Calculated properties

According to RPBE, KGaSe₂ (I4̄2d, no. 122) has a unit cell volume of 516.5 Å³ and a number of atoms in the cell of 16.

According to DFT-r2SCAN, LaCd2 (Imma) has a volume of the conventional unit cell of 329.0 Å³, a number of formula units Z of 4 and a volume per atom of 27.42 Å³.

According to DFT-r2SCAN, Sc₈P₂As₂Bi₃Sb (C2/m, no. 12) has a cell volume of 739.1 Å³ and a number of formula units Z of 2.

According to DFT (LDA), gallium monotelluride (R3m, no. 160) has a cell volume (hexagonal axes) of 350.9 Å³ and a number of atoms in the cell of 12.

According to PET-OMat-S (machine-learned potential), MgLaSn (I4/mmm, no. 139) has a volume of the unit cell (12 atoms) of 348.6 Å³.

According to r2SCAN+rVV10, MgPtSn (F4̄3m, no. 216) has a unit cell volume (Z = 4) of 247.0 Å³ and a volume per atom of 20.58 Å³.

According to r2SCAN+rVV10, PbGeTe2 (R3m) has a volume of the conventional unit cell (hexagonal axes, Z = 3) of 365.4 Å³ and a volume per atom of 30.45 Å³.

At the r2SCAN+D4 level, natisite-type lithium titanosilicate shows a cell volume V of 180.0 Å³ and a number of atoms in the cell of 18.